Simulation summary

MgPtSi in Pnma, (112) surface
functional: r2SCAN meta-GGA
surface energy: 1.16 J/m2